First-principles data

Crystal; Space group; Theory; Result
Mn2FeNi; Pmm2; MEAM (force field); "conventional cell volume 47.69 Å³; number of formula units Z 1"
MgY2SiO6; I4/m, no. 87; r²SCAN; "cell volume 203.1 Å³; number of atoms in the cell 20"
RhNi2Zn3; P4/mmm, no. 123; LDA; "volume of the conventional unit cell 70.28 Å³; number of atoms in the cell 6"
Cs3OBr; P63/mmc, no. 194; r²SCAN; unit cell volume (Z = 2) 378.8 Å³
SbSBr; Pnma, no. 62; GGA-PBEsol; unit cell volume (Z = 4) 314.4 Å³
cubic Ba2BiTaO6; Fm-3m, no. 225; GGA-PBE; "unit cell volume (Z = 4) 659.6 Å³; volume per atom 16.49 Å³"
TiSiP; P4/nmm, no. 129; SevenNet-l3i5 (machine-learned potential); unit-cell volume (Z = 2) 89.63 Å³
Rh5Sn; Cmmm; r²SCAN; unit cell volume (12 atoms) 176.3 Å³
chalcopyrite MgSiAs2; I-42d, no. 122; PET-MAD-S 1.6 (machine-learned potential); unit cell volume (16 atoms) 375.3 Å³
beta-AuCd; -; r²SCAN; unit cell volume (Z = 1) 37.92 Å³
NaBeAsO4; I-4, no. 82; r2SCANh; unit cell volume (14 atoms) 167.4 Å³
ordered Cs0.4K0.6Cl0.2I0.8; Immm, no. 71; HSE; "unit cell volume (20 atoms) 974.8 Å³; volume per atom 48.74 Å³"
Lu2PbCl2; R-3m, no. 166; HSE06+D3(BJ); "unit-cell volume (hexagonal axes) 398.4 Å³; number of atoms in the cell 15"
Sr3Pt8Ga; R3m, no. 160; r²SCAN; "volume of the conventional unit cell (hexagonal axes) 699.8 Å³; number of formula units Z 3; volume per atom 19.44 Å³"
SrGaGe; P63/mmc, no. 194; r²SCAN; conventional cell volume (12 atoms) 298.7 Å³
MgTaVO2F8; Cm, no. 8; rVV10; "cell volume V (Z = 2) 390.8 Å³; volume per atom 15.03 Å³"